Calculated properties

Rb2CuVSe4 (rubidium copper vanadium selenide) (Fddd) by r2SCAN+rVV10 => conventional cell volume 1836 Å³, number of atoms in the cell 64
FeCoMnNi intermetallic (Pmmm) by MEAM (force field) => unit cell volume 46.01 Å³, number of formula units Z 1
Al4BNAs4 (R3m) by DFT-LDA => cell volume V (hexagonal axes, Z = 3) 533.9 Å³, volume per atom 17.80 Å³
α-NaVO3 (C2/c) by vdW-DF2 => unit cell volume 589.6 Å³, number of formula units Z 8
Rb2Au2Sn intermetallic (C2/c) by r2SCAN meta-GGA => cell volume V (Z = 4) 638.2 Å³
WAsBr (P-6m2) by PBE+D3(BJ) => unit cell volume 115.0 Å³, number of formula units Z 2
Pt2AuSn6 (P-31m) by r2SCAN meta-GGA => volume of the conventional unit cell (Z = 1) 225.5 Å³
In2NAs (R3m) by SevenNet-l3i5 (machine-learned potential) => conventional cell volume (hexagonal axes, 12 atoms) 261.5 Å³
1T-HfTe2 by HSEsol => unit cell volume 90.24 Å³, number of formula units Z 1
CsPbBr2Cl (P4/mmm) by WC => cell volume 196.8 Å³, number of formula units Z 1
Sr2FeTaO6 (P21/c) by r2SCAN meta-GGA => volume of the unit cell (Z = 2) 250.2 Å³, volume per atom 12.51 Å³
InAl5Sb6 (indium aluminum antimonide) (Pm) by GGA-PBEsol => conventional cell volume (Z = 1) 361.6 Å³
MoN (P63/mmc) by GGA-PBE => volume of the conventional unit cell (8 atoms) 80.57 Å³, volume per atom 10.07 Å³
AlB2N3 (I-4m2) by DFT-LDA => unit-cell volume 85.70 Å³, number of formula units Z 2, volume per atom 7.141 Å³
Au3SnSb2 (gold tin antimonide) (I4/mmm) by GGA-PBEsol => volume of the conventional unit cell 271.8 Å³, number of atoms in the cell 12
TaPd5Al4 (P4/mmm) by GGA-PBEsol => unit-cell volume 144.1 Å³, number of formula units Z 1
PtPd2Cd intermetallic (Cmmm) by GGA-PBEsol => cell volume V 124.4 Å³, number of formula units Z 2
Ba2AgAuAs2 (barium silver gold arsenide) (P-6m2) by DFT-LDA => unit cell volume (Z = 1) 156.1 Å³, volume per atom 26.01 Å³
NaBO2 (R-3c) by r2SCAN meta-GGA => conventional cell volume (hexagonal axes) 769.0 Å³, number of formula units Z 18
MgTe (magnesium telluride) (Pa-3) by r2SCAN+rVV10 => unit-cell volume (16 atoms) 490.7 Å³
LiGaGe-type LiZnSb by PET-OMAD-S (machine-learned potential) => unit-cell volume (Z = 2) 118.5 Å³
omega-phase Ti by MEAM (force field) => unit cell volume 52.39 Å³, number of atoms in the cell 3, volume per atom 17.46 Å³
Mg2Zn3Se5 (R3m) by GGA-PBE => unit cell volume (hexagonal axes) 748.2 Å³, number of formula units Z 3
MnFe2Ni intermetallic (Pmmm) by GGA-PBE (remark: doubtful) => volume of the unit cell 45.10 Å³, number of formula units Z 1